Calculated properties

crystal & symmetry & case & method & remark & result \\
\hline
MgB12C2 & C2/c & at 600 K & DFT (r2SCAN) & - & upper cut-off frequency enclosing 50% of the integrated spectral thermal conductivity κ(ω) for 100 nm grains 276 1/cm; upper cut-off frequency enclosing 90% of the integrated spectral thermal conductivity κ(ω) for 100 nm grains 599 1/cm \\
perovskite TmLaO$_3$ & - & Tm-site vacancy & r2SCAN with HSE06 band edges & further charges may be stable & no-phonon line energy for electron trapping by the defect in charge state +1 5.09 eV; relaxation energy E$_{rel}$ (electron capture, initial charge +1) 3.39 eV; PL band maximum ħω_max for radiative capture of a CBM electron in charge state +1 1.70 eV; full width at half maximum of the emission band at 300 K for electron capture at charge +1 1.07 eV \\